DFT results

MnPS$_3$ in C2/m | revTPSS (remark: it relaxed far from the starting structure) | energy of formation: -0.44 eV per atom
Hg5CrNi2O8 in P4/mmm | PBEsol (remark: doubtful: it relaxed to a cell whose proportions differ from the given one's by over 8%) | energy of formation: -0.40 eV per atom
Co$_4$Sc$_5$Zn in P4/mmm | r²SCAN | field gradient Vzz (Zn): -2.47 ×10²¹ V/m² | field gradient's asymmetry (Zn): 0.00 | quadrupole coupling size (Zn): 7.30 MHz | highest NQR line (Zn): 2.19 MHz
CaF$_6$Pd in R-3 | r²SCAN | energy above hull: 0.0 meV/atom | cohesive energy: 3.96 eV/atom | density: 3.80 g/cm³ [lab value: density 3.81 g/cm³ (LiSbF6 type, X-ray)]